First-principles data

HSE06+SOC predicts that valence-band holes in Sn5TeS4 (space group C2/m) has a highest power factor normalised by the relaxation time at 600 K of 18 ×10¹⁰ W/(m K² s). r2SCAN meta-GGA predicts that LiAg2AsO4 (space group P-42c) has a computed direct band gap of 0.89 eV. r2SCAN meta-GGA gives K3Mo2O7Br (space group P63/mmc) a vibrational free energy at 50 K of 54 meV per atom, a vibrational free energy at 100 K of 49 meV per atom, a vibrational free energy at 200 K of 30 meV per atom, a vibrational free energy at 298 K of 1 meV per atom, a vibrational free energy at 600 K of -124 meV per atom and a vibrational free energy at 1000 K of -345 meV per atom. r2SCAN meta-GGA gives the Y-Pd-Zn compound YPd4Zn3 (space group R-3m) a principal EFG component V_zz at the Y site of -3.82 ×10²¹ V/m² and a η_Q(Y) of 0.00. r2SCAN meta-GGA gives the Mg-Pd-Bi compound Mg2Pd9Bi (space group P4/mmm) an interband contribution to ε_2 at 0.5 eV of 73, an interband contribution to ε_2 at 0.75 eV of 55, an interband contribution to ε_2 at 1 eV of 41, an interband contribution to ε_2 at 1.25 eV of 35, an interband contribution to ε_2 at 1.5 eV of 34 and an interband contribution to ε_2 at 2 eV of 25. r2SCAN meta-GGA predicts that Be3Ga8GeSi2B2As16 (space group P-4) has a formation energy of -0.3 eV/atom. r2SCAN meta-GGA predicts that TaRu3 (space group I4/mmm) has a N(E_F) of 0.98 per eV per atom. r2SCAN meta-GGA predicts that the Sr-Ca-Ga compound Sr2CaGa2 (space group R-3m) has a daylight transmittance of a 10 nm film of 33 %, a hyperbolic bandwidth of 0.00 eV and an average imaginary part of the interband relative permittivity (800–2500 nm) of 22. r2SCAN meta-GGA predicts that the Ta-Au-Zn compound TaAu3Zn2 (space group P4/mmm) has a principal EFG component V_zz at the Ta site of 17.3 ×10²¹ V/m², a η_Q(Ta) of 0.00, a magnitude of the Ta quadrupole coupling constant of 1326 MHz, a highest zero-field quadrupole resonance frequency of the Ta nuclei of 284 MHz, a principal EFG component V_zz at the Zn site of -0.57 ×10²¹ V/m² and a η_Q(Zn) of 0.00. r2SCAN meta-GGA gives the Sc-Pd-In compound Sc3Pd2In (space group P4/mmm) a hyperbolic bandwidth of 0.00 eV and an average imaginary part of the interband relative permittivity (800–2500 nm) of 21. r2SCAN meta-GGA predicts that the Sr-Au-Al compound SrAu5Al3 (space group Cmcm) has an average imaginary part of the interband relative permittivity (800–2500 nm) of 46. rVV10 predicts that AuS2Cl (space group C2221) (lattice fixed to that of AuS2Br) has a lowest zone-center optical phonon frequency (negative if imaginary) of 37.19 cm⁻¹.